ZnIn₂SeS₃ in P2/m, #10, electron transport / HSE06+SOC / maximum PF/τ at 300 K 6.7 ×10¹⁰ W/(m K² s) / maximum PF/τ at 600 K 21 ×10¹⁰ W/(m K² s) / maximum PF/τ at 900 K 37 ×10¹⁰ W/(m K² s)
AgGe2BO6 in C2/c, electrons / HSE06+SOC / maximum PF/τ at 300 K 2.7 ×10¹⁰ W/(m K² s) / maximum PF/τ at 600 K 7.4 ×10¹⁰ W/(m K² s) / maximum PF/τ at 900 K 13 ×10¹⁰ W/(m K² s)
RbSb2Se4 in P-1, electrons / r2SCAN+SOC (remark: The undoped crystal's own electrons and holes change the coefficient by 10 μV/K or more up to 10¹⁸ per cm³ at 900 K, and the second set's often at heavier doping and lower temperature too. Those values hang on the gap, and on giving electrons and holes the same relaxation time. r2SCAN usually makes a gap too narrow. HSE06 gives these bands a gap of 1.56 eV) / maximum PF/τ at 300 K 9.9 ×10¹⁰ W/(m K² s) / maximum PF/τ at 600 K 23 ×10¹⁰ W/(m K² s) / maximum PF/τ at 900 K 33 ×10¹⁰ W/(m K² s)
Li₈N₂Se in I4₁md, #109, electron transport / r2SCAN+SOC / peak τ-scaled power factor σS²/τ at 300 K under the constraint abs(S) ≥ 100 μV K⁻¹ 2.4 ×10¹⁰ W/(m K² s) / peak τ-scaled power factor σS²/τ at 600 K under the constraint abs(S) ≥ 100 μV K⁻¹ 6.7 ×10¹⁰ W/(m K² s)
chalcopyrite CuGaS₂, hole carriers / HSE06+SOC / maximum PF/τ at 300 K 15 ×10¹⁰ W/(m K² s) / maximum PF/τ at 600 K 45 ×10¹⁰ W/(m K² s) / maximum PF/τ at 900 K 73 ×10¹⁰ W/(m K² s)
CuGaSnSe₄ in I4̄, #82, electron transport / r2SCAN+SOC (remark: The undoped crystal's own electrons and holes change the coefficient by 10 μV/K or more up to 10¹⁸ per cm³ at 900 K, and the second set's often at heavier doping and lower temperature too. Those values hang on the gap, and on giving electrons and holes the same relaxation time. r2SCAN usually makes a gap too narrow. HSE06 gives these bands a gap of 1.31 eV) / peak τ-scaled power factor σS²/τ at 300 K under the constraint abs(S) ≥ 100 μV K⁻¹ 1.4 ×10¹⁰ W/(m K² s) / peak τ-scaled power factor σS²/τ at 600 K under the constraint abs(S) ≥ 100 μV K⁻¹ 16 ×10¹⁰ W/(m K² s)
defect chalcopyrite HgGa₂Te₄, hole carriers / HSE06+SOC / maximum PF/τ at 300 K 5.3 ×10¹⁰ W/(m K² s) / maximum PF/τ at 600 K 19 ×10¹⁰ W/(m K² s) / maximum PF/τ at 900 K 35 ×10¹⁰ W/(m K² s)
PbZrO₄ in I4₁md, #109, electron transport / r2SCAN+SOC / maximum PF/τ at 300 K 2.2 ×10¹⁰ W/(m K² s) / maximum PF/τ at 600 K 6.1 ×10¹⁰ W/(m K² s) / maximum PF/τ at 900 K 11 ×10¹⁰ W/(m K² s)
SrCuScSe2S in Cmcm, holes / r2SCAN+SOC (remark: The undoped crystal's own electrons and holes change the coefficient by 10 μV/K or more up to 10¹⁸ per cm³ at 900 K, and the second set's often at heavier doping and lower temperature too. Those values hang on the gap, and on giving electrons and holes the same relaxation time. r2SCAN usually makes a gap too narrow. HSE06 gives these bands a gap of 1.57 eV) / peak τ-scaled power factor σS²/τ at 300 K under the constraint abs(S) ≥ 100 μV K⁻¹ 3.8 ×10¹⁰ W/(m K² s) / peak τ-scaled power factor σS²/τ at 600 K under the constraint abs(S) ≥ 100 μV K⁻¹ 19 ×10¹⁰ W/(m K² s)
Mg₂CdO₃ in Cc, #9, hole carriers / HSE06+SOC / maximum PF/τ at 300 K 12 ×10¹⁰ W/(m K² s) / maximum PF/τ at 600 K 18 ×10¹⁰ W/(m K² s) / maximum PF/τ at 900 K 21 ×10¹⁰ W/(m K² s)
Ag₂PdP₂O₇ in C2/c, #15, electron transport / HSE06+SOC / maximum PF/τ at 300 K 9.5 ×10¹⁰ W/(m K² s) / maximum PF/τ at 600 K 16 ×10¹⁰ W/(m K² s) / maximum PF/τ at 900 K 17 ×10¹⁰ W/(m K² s)
KP in P2₁2₁2₁, #19, hole carriers / r2SCAN+SOC / maximum PF/τ at 300 K 8.5 ×10¹⁰ W/(m K² s) / maximum PF/τ at 600 K 23 ×10¹⁰ W/(m K² s) / maximum PF/τ at 900 K 43 ×10¹⁰ W/(m K² s)
KScF4 in C2/m, holes / r2SCAN+SOC (remark: The holes are so heavy that they may hop rather than move in bands, which the calculation assumes) / maximum PF/τ at 300 K 7.0 ×10¹⁰ W/(m K² s) / maximum PF/τ at 600 K 6.8 ×10¹⁰ W/(m K² s) / maximum PF/τ at 900 K 6.1 ×10¹⁰ W/(m K² s)